Computed values

BN₀.₉₂₉As₀.₀₇₁ (P6₃/mmc, no. 194), configurationally random alloy; r²SCAN+rVV10 (remark: The cell didn't keep the structure that is given, since its atoms moved up to 2.0 Å from their sites and it was strained by 18%, so its values are those of a distorted form); mean lengths of the given structures bonds (B–N): 1.45 Å; mean lengths of the given structures bonds (B–As): 1.97 Å